Calculated properties

Hg2SbF6 [I4/mmm] | r2SCAN+rVV10 | intraband plasma frequency for a-axis polarisation: 1.65 eV | Drude plasma frequency for E ∥ b: 1.65 eV | ħω_p,c: 0.48 eV | max. eigenvalue of the ω_p tensor: 1.65 eV